* rhombohedral intermetallic PtAg2Au (space group R-3m, no. 166): r²SCAN ΔH_f -0.1 eV atom⁻¹
* cubic intermetallic TaW (space group Fd-3m, no. 227): r²SCAN ΔH_f -0.1 eV atom⁻¹
* trigonal MgPa2O6 (magnesium protactinium oxide) (space group P-3m1, no. 164): HSE06 ΔH_f -3.5 eV atom⁻¹
* hexagonal Rb3BSe3 (space group P6_3/m, no. 176): HSE06 ΔH_f -1.0 eV atom⁻¹
* hexagonal intermetallic YCuPb (space group P6_3mc, no. 186): PET-OMAD-S (machine-learned potential) ΔH_f -0.5 eV atom⁻¹
* tetragonal Pb2Ag2SeTeF2 (space group P4mm, no. 99): PBEsol ΔH_f -1.0 eV atom⁻¹
* trigonal KPbMn2Br8 (potassium lead manganese bromide) (space group P-3, no. 147): r2SCAN+U+rVV10 ΔH_f -1.1 eV atom⁻¹
* orthorhombic intermetallic La3Mg7In4 (space group Immm, no. 71): r2SCAN+rVV10 ΔH_f -0.4 eV atom⁻¹
* orthorhombic intermetallic Ca2Pd2Ga (space group Fdd2, no. 43): GAM (remark: doubtful: it includes the strain energy of another functional's geometry) ΔH_f -0.5 eV atom⁻¹
* tetragonal intermetallic ScVRh4Ga2 (space group P4/mmm, no. 123): r²SCAN ΔH_f -0.8 eV atom⁻¹
* tetragonal intermetallic TiNiCu2 (space group P4/nmm, no. 129): MACE-MPA-0 (machine-learned potential) ΔH_f -0.2 eV atom⁻¹
* FeB-type titanium monosilicide: vdW-DF-cx ΔH_f -0.8 eV atom⁻¹ [experimental value: formation enthalpy -164.6 kJ/mol (298 K)]
* tetragonal intermetallic TiVCu4Al2 (space group P4/mmm, no. 123): r²SCAN ΔH_f -0.2 eV atom⁻¹
* monoclinic C4H12N2O10P2V2 (space group P2_1/c, no. 14): r2SCAN+U+rVV10 ΔH_f -1.2 eV atom⁻¹
* orthorhombic strontium metaniobate (SrNb2O6) (space group Pnma, no. 62): HSE06 ΔH_f -3.0 eV atom⁻¹
* spinel CdRh2O4: r²SCAN ΔH_f -1.1 eV atom⁻¹
* hexagonal TiSTe (space group P6_3mc, no. 186): rVV10 ΔH_f -1.1 eV atom⁻¹
* rhombohedral ZnB2SiO6 (space group R-3, no. 148): RPA@r2SCAN ΔH_f -2.5 eV atom⁻¹
* tetragonal cupric oxide (CuO) (space group P4_2/mmc, no. 131): r²SCAN ΔH_f -0.7 eV atom⁻¹ [experimental value: CuO (C2/c): formation enthalpy -37.2 kcal/mol (298 K)]
* tetragonal intermetallic Ta2NbAu2 (space group I4/mmm, no. 139): r²SCAN ΔH_f -0.2 eV atom⁻¹
* Co3AlO6 (space group R3): r2SCAN+U ΔH_f -1.7 eV atom⁻¹
* thortveitite-type scandium pyrogermanate: rSCAN (remark: doubtful: it includes the strain energy of another functional's geometry) ΔH_f -2.8 eV atom⁻¹
* triclinic NaAg2CuCl6 (sodium silver copper chloride) (space group P1, no. 1): r²SCAN ΔH_f -0.9 eV atom⁻¹
* orthorhombic Fe3RhO6 (iron rhodium oxide) (space group Pna2_1, no. 33): r2SCAN+U ΔH_f -1.5 eV atom⁻¹